First-principles data

[r2SCAN+rVV10] Ca(OH)2·H2O (space group Cm): total magnetic moment = 0.00 μB/formula unit
[r2SCAN] Ga2ZnGeO6 (space group R3): net moment = 0.00 μB/formula unit
[r2SCAN] Ir2MgO6 (space group P42/mnm): magnetic moment = 0.00 μB/formula unit
[r2SCAN] TlCdZr12C6Te4 (space group Amm2): magnetic moment = 0.00 μB/formula unit
[r2SCAN+U] CoCuRbO2 (space group R3m): magnetic moment = 0.00 μB/formula unit
[HSE06] CrV2NbN4 (space group Cmmm) (remark: doubtful; another spin order may be lower): net magnetic moment per f.u. = 0.92 μ_B
[HSE06] Ga2GeSe (space group R3m): net magnetisation = 0.00 μB per formula unit
[r2SCAN+rVV10] CuBiP2S6 (space group R-3): magnetic moment per formula unit = 0.00 μB
[rev-vdW-DF2] Li2PdAg2 (space group R-3m): magnetic moment = 0.00 μB/formula unit
[r2SCAN] BaLa3SbSi3O13 (space group P21): total spin moment = 0.00 μB per formula unit
[r2SCAN] PdBaP2O7 (space group Pnma): magnetic moment = 0.00 μB per formula unit
[r2SCAN] B2 ScAl (space group Pm-3m): magnetic moment = 0.00 μB/formula unit
[r2SCAN+U] MnAlF7 (space group C2) (remark: the magnetic order is undecided): net magnetic moment per f.u. = 3.00 μ_B
[LDA] FePt (space group R-3m): magnetic moment = 3.06 μB per formula unit
[LDA] PuBr3-type neodymium bromide (remark: other calculations of this phase find no net moment): total spin moment = 3.0 μB/formula unit
[r2SCAN+rVV10] PbSe4 (space group P212121): net moment = 0.00 μB/formula unit